r2SCAN+rVV10 predicts that the cesium platinum selenide CsPt2Se3 in R-3m has a volume of the unit cell (hexagonal axes, Z = 6) of 1003 Å³. DFT-PBEsol predicts that the beryllium silver tin selenide BeAg2SnSe4 in I-4 has a volume of the conventional unit cell of 380.8 Å³, a number of atoms in the cell of 16 and a volume per atom of 23.80 Å³. rev-vdW-DF2 predicts that CrBi3Se6S2 in C2/m (remark: doubtful: it relaxed to a cell whose proportions differ from the given one's by over 8%) has a cell volume V (Z = 2) of 602.0 Å³ and a volume per atom of 25.08 Å³. PBE+D3(BJ) gives SbTaBr8 in P2/m a volume of the unit cell of 314.0 Å³, a number of formula units Z of 1 and a volume per atom of 31.40 Å³. DFT-PBEsol predicts that the lead magnesium selenide PbMgSe2 in C2/m has a volume of the conventional unit cell of 390.7 Å³ and a number of formula units Z of 4. DFT (r2SCAN) gives Ni3IrH in Pm-3m a cell volume of 47.90 Å³ and a number of formula units Z of 1. PET-OMAD-S (machine-learned potential) predicts that ZnCdC2O6 in R-3 has a conventional cell volume (hexagonal axes, 30 atoms) of 309.9 Å³ and a volume per atom of 10.33 Å³. DFT (r2SCAN) gives Ta2Ru3Rh3 in Pm a unit cell volume of 115.8 Å³ and a number of atoms in the cell of 8.